Computed values

Task: estimate the r²SCAN result for SnGe in P63mc.
Answer: main component Vzz of the EFG tensor at Sn 1.03 ×10²¹ V/m², EFG asymmetry (Sn) 0.00, main component Vzz of the EFG tensor at Ge 0.77 ×10²¹ V/m², EFG asymmetry (Ge) 0.00, magnitude of the Ge quadrupole coupling constant 3.67 MHz and frequency of the uppermost Ge NQR line 0.611 MHz

Q: What does r2SCAN+rVV10 give for Rb2PbSeS in P21/m?
A: The main component Vzz of the EFG tensor at Pb is -35.6 ×10²¹ V/m², the EFG asymmetry (Pb) is 0.08, the main component Vzz of the EFG tensor at Se is -15.7 ×10²¹ V/m², the EFG asymmetry (Se) is 0.60, the main component Vzz of the EFG tensor at S is 10.4 ×10²¹ V/m² and the EFG asymmetry (S) is 0.18.

Q: What does r2SCAN+rVV10 give for CsAgHfTe2Se in P21/m?
A: The main component Vzz of the EFG tensor at Hf is -10.5 ×10²¹ V/m², the EFG asymmetry (Hf) is 0.49, the magnitude of the Hf quadrupole coupling constant is 852 MHz, the frequency of the uppermost Hf NQR line is 178 MHz, the main component Vzz of the EFG tensor at Se is -5.00 ×10²¹ V/m² and the EFG asymmetry (Se) is 0.45.

Task: estimate the r2SCAN+U result for Tl3Cu2F7 in I4/mmm.
Answer: main component Vzz of the EFG tensor at Cu 28.5 ×10²¹ V/m², EFG asymmetry (Cu) 0.00, magnitude of the Cu quadrupole coupling constant 152 MHz and frequency of the uppermost Cu NQR line 75.8 MHz

Task: estimate the r²SCAN result for Zn2Ga8Al3 in Cmmm.
Answer: main component Vzz of the EFG tensor at Zn 0.92 ×10²¹ V/m², EFG asymmetry (Zn) 0.46, magnitude of the Zn quadrupole coupling constant 2.70 MHz and frequency of the uppermost Zn NQR line 0.780 MHz

Task: estimate the r²SCAN result for Mg2NbRh4In in P4/mmm.
Answer: main component Vzz of the EFG tensor at In -0.72 ×10²¹ V/m², EFG asymmetry (In) 0.00, magnitude of the In quadrupole coupling constant 13.5 MHz and frequency of the uppermost In NQR line 2.25 MHz

Q: What does r2SCAN+rVV10 give for CaLa2Se4 in P2/m?
A: The main component Vzz of the EFG tensor at Ca is -1.24 ×10²¹ V/m², the EFG asymmetry (Ca) is 0.18, the magnitude of the Ca quadrupole coupling constant is 1.22 MHz and the frequency of the uppermost Ca NQR line is 0.261 MHz.

Task: estimate the r²SCAN result for ScPd2 in C2/m.
Answer: main component Vzz of the EFG tensor at Sc 1.57 ×10²¹ V/m², EFG asymmetry (Sc) 0.60, magnitude of the Sc quadrupole coupling constant 8.33 MHz and frequency of the uppermost Sc NQR line 1.72 MHz

Q: What does r2SCAN+rVV10 give for TiSn6F16 in C2/c?
A: The main component Vzz of the EFG tensor at Ti is 0.81 ×10²¹ V/m², the EFG asymmetry (Ti) is 0.12, the magnitude of the Ti quadrupole coupling constant is 4.85 MHz and the frequency of the uppermost Ti NQR line is 1.04 MHz.

Q: What does r2SCAN+U give for FeZrSbO6 in P312?
A: The main component Vzz of the EFG tensor at Fe is 1.93 ×10²¹ V/m², the EFG asymmetry (Fe) is 0.00, the main component Vzz of the EFG tensor at Zr is -1.39 ×10²¹ V/m², the EFG asymmetry (Zr) is 0.00, the magnitude of the Zr quadrupole coupling constant is 5.91 MHz and the frequency of the uppermost Zr NQR line is 1.77 MHz.

Q: What does r²SCAN give for Mg3RhIr2In3 in P-62m?
A: The main component Vzz of the EFG tensor at Mg is -1.24 ×10²¹ V/m², the EFG asymmetry (Mg) is 0.84, the magnitude of the Mg quadrupole coupling constant is 5.95 MHz, the frequency of the uppermost Mg NQR line is 1.61 MHz, the main component Vzz of the EFG tensor at In is 14.6 ×10²¹ V/m² and the EFG asymmetry (In) is 0.57.

Q: What does r²SCAN give for Cu3TiSe4 in P-43m?
A: The main component Vzz of the EFG tensor at Cu is -0.68 ×10²¹ V/m², the EFG asymmetry (Cu) is 0.00, the magnitude of the Cu quadrupole coupling constant is 3.63 MHz, the frequency of the uppermost Cu NQR line is 1.82 MHz, the main component Vzz of the EFG tensor at Ti is 0.00 ×10²¹ V/m² and the main component Vzz of the EFG tensor at Se is -13.5 ×10²¹ V/m².

Task: estimate the r2SCAN+rVV10 result for C6H8ClNO in P21/c.
Answer: main component Vzz of the EFG tensor at O 14.9 ×10²¹ V/m², EFG asymmetry (O) 0.73, magnitude of the O quadrupole coupling constant 9.21 MHz, frequency of the uppermost O NQR line 2.55 MHz, main component Vzz of the EFG tensor at N 2.03 ×10²¹ V/m² and EFG asymmetry (N) 0.50

Q: What does r²SCAN give for GdYW2Si2C in Cm?
A: The main component Vzz of the EFG tensor at Gd is 4.37 ×10²¹ V/m², the EFG asymmetry (Gd) is 0.20, the magnitude of the Gd quadrupole coupling constant is 134 MHz, the frequency of the uppermost Gd NQR line is 67.5 MHz, the main component Vzz of the EFG tensor at Y is 2.14 ×10²¹ V/m² and the EFG asymmetry (Y) is 0.10.

Task: estimate the r²SCAN result for La2AlSn2 in Immm.
Answer: main component Vzz of the EFG tensor at La 1.94 ×10²¹ V/m², EFG asymmetry (La) 0.55, magnitude of the La quadrupole coupling constant 9.65 MHz, frequency of the uppermost La NQR line 2.00 MHz, main component Vzz of the EFG tensor at Al -1.98 ×10²¹ V/m² and EFG asymmetry (Al) 0.51

Q: What does r²SCAN give for VRhGa in P-62m?
A: The main component Vzz of the EFG tensor at V is 3.82 ×10²¹ V/m², the EFG asymmetry (V) is 0.50, the magnitude of the V quadrupole coupling constant is 4.81 MHz, the frequency of the uppermost V NQR line is 1.00 MHz, the main component Vzz of the EFG tensor at Ga is 8.21 ×10²¹ V/m² and the EFG asymmetry (Ga) is 0.13.

Task: estimate the r2SCAN+rVV10 result for Ce2SiBr2 in R-3m.
Answer: main component Vzz of the EFG tensor at Si -0.27 ×10²¹ V/m², EFG asymmetry (Si) 0.00, main component Vzz of the EFG tensor at Br -1.92 ×10²¹ V/m², EFG asymmetry (Br) 0.00, magnitude of the Br quadrupole coupling constant 14.4 MHz and frequency of the uppermost Br NQR line 7.18 MHz

Q: What does r2SCAN+rVV10 give for MoO(P2O7) in C2/m?
A: The main component Vzz of the EFG tensor at Mo is -5.28 ×10²¹ V/m², the EFG asymmetry (Mo) is 0.65, the magnitude of the Mo quadrupole coupling constant is 2.81 MHz and the frequency of the uppermost Mo NQR line is 0.787 MHz.

Task: estimate the r²SCAN result for Th3Al2C2 in I4/mmm.
Answer: main component Vzz of the EFG tensor at Al -3.28 ×10²¹ V/m², EFG asymmetry (Al) 0.00, magnitude of the Al quadrupole coupling constant 11.6 MHz, frequency of the uppermost Al NQR line 3.49 MHz, main component Vzz of the EFG tensor at C 0.71 ×10²¹ V/m² and EFG asymmetry (C) 0.00

Q: What does r²SCAN give for GdRh4B4 in P42/nmc?
A: The main component Vzz of the EFG tensor at B is -0.41 ×10²¹ V/m², the EFG asymmetry (B) is 0.49, the magnitude of the B quadrupole coupling constant is 0.405 MHz and the frequency of the uppermost B NQR line is 0.210 MHz.

Task: estimate the r²SCAN result for MnFeCuGe2 in Pmma.
Answer: main component Vzz of the EFG tensor at Mn 5.80 ×10²¹ V/m², EFG asymmetry (Mn) 0.82, magnitude of the Mn quadrupole coupling constant 46.2 MHz, frequency of the uppermost Mn NQR line 12.6 MHz, main component Vzz of the EFG tensor at Fe 4.08 ×10²¹ V/m² and EFG asymmetry (Fe) 0.61

Q: What does r2SCAN+rVV10 give for C5H9Cl4FeN2 in P21?
A: The main component Vzz of the EFG tensor at Fe is 1.13 ×10²¹ V/m² and the EFG asymmetry (Fe) is 0.31.

Task: estimate the r²SCAN result for SrPt2Al3 in C2/m.
Answer: main component Vzz of the EFG tensor at Sr 4.39 ×10²¹ V/m², EFG asymmetry (Sr) 0.14, magnitude of the Sr quadrupole coupling constant 32.4 MHz and frequency of the uppermost Sr NQR line 5.39 MHz

Task: estimate the r²SCAN result for LaMgAg2 in Amm2.
Answer: main component Vzz of the EFG tensor at Mg 0.55 ×10²¹ V/m², EFG asymmetry (Mg) 0.58, magnitude of the Mg quadrupole coupling constant 2.65 MHz, frequency of the uppermost Mg NQR line 0.752 MHz, main component Vzz of the EFG tensor at La -1.97 ×10²¹ V/m² and EFG asymmetry (La) 0.51